Calculated properties

r2SCAN+rVV10 run on Rb2LiBS3 in C2 finished: number of electrons in occupied 4p states per Rb atom = 6.0, mean energy of the filled rubidium 4p states measured from the valence band edge = -10.35 eV, number of electrons in occupied 2p states per B atom = 2.3, number of electrons in occupied 3p states per S atom = 4.9, mean energy of the filled sulfur 3p states measured from the valence band edge = -1.75 eV
HSE12s run on Cl3 Hg1 K1 in Pm-3m, no. 221 (remark: doubtful) finished: computed electronic band gap = 0.91 eV
optPBE-vdW run on Au2 Cs1 H6 Rb1 in I-4m2, no. 119 finished: volume per atom = 18.1 Å³/atom
r2SCAN+U run on Cu2FeO4 in I41/amd finished: Cu 3d partial density of states at the Fermi level per eV per Cu atom = 0.35, Fe 3d partial density of states at the Fermi level per eV per Fe atom = 0.24, O 2p partial density of states at the Fermi level per eV per O atom = 0.37
r2SCAN run on Ag2 Ba1 F8 Hf1 in P2/m, no. 10 finished: first-neighbor distance r(Hf–F) = 2.01 Å, first-neighbor distance r(Ag–F) = 2.39 Å, first-neighbor distance r(Ba–F) = 2.59 Å
optB86b-vdW run on Ge1 S2 in P42/nmc, no. 137 finished: ρ_calc = 3.33 g/cm^3, energy relative to competing phases = 22 meV per atom; vs experiment: Ge1 S2 (orthorhombic, Fdd2): density = 3.01 g/cm³ (298 K)
r2SCAN run on Co2Si-type Sr2Ge, T = 300 K finished: ω at 50% κph accumulation = 39 cm-1, ω at 90% κph accumulation = 114 cm-1
PBE+D3 run on oldhamite (CaS) finished: ωTO(Γ) = 235 cm-1; vs experiment: zone-centre TO phonon = 229 cm⁻¹
HISS run on Cu2 Ni1 Zn1 in P4/mmm, no. 123 finished: N(E) within ~0.2 eV of EF = 0.212 states/eV per atom, Fermi velocity averaged over the Fermi surface = 9.072 10⁵ m/s
r2SCAN run on (121)-oriented B1 Co2 Fe1 surface in Pnma, no. 62 finished: surface energy γ = 2.68 J/m²
r2SCAN run on Ca2Au4InGe3 in P-4m2 finished: G-modulus = 22.5 GPa, Young's modulus = 61.7 GPa, lateral contraction ratio ν = 0.37, ρ_calc = 9.39 g/cm^3, bulk modulus (K) = 79.3 GPa, universal anisotropy factor AU = 0.18
r2SCAN + SOC run on Ag1 Mn1 O8 Se2 in C2/m, no. 12 finished: Mn orbital moment for magnetization along [0 1 −0.07] = -0.019 μB
r2SCAN run on Ba3 Cl2 In2 O5 in I4/mmm, no. 139 finished: ρ_calc = 5.79 g/cm^3, energy relative to competing phases = -4 meV per atom, cohesive energy = 4.83 eV/atom
r2SCAN run on Al12 Mg16 Ta1 in I-43m, no. 217 finished: reflectance at 450 nm = 79 %, reflectance at 550 nm = 80 %, reflectance at 633 nm = 78 %, reflectance at 650 nm = 78 %
r2SCAN run on Pt1 S1 Sn1 in Pca21, no. 29 (remark: signs depend on the cell's orientation) finished: e15 coefficient = -0.16 C m⁻², e24 coefficient = -0.07 C m⁻², e31 coefficient = -0.31 C m⁻², e32 coefficient = 0.00 C m⁻², e33 coefficient = 0.07 C m⁻²
r2SCAN run on Ba5O4 in I4/m finished: computed electronic band gap = 0.00 eV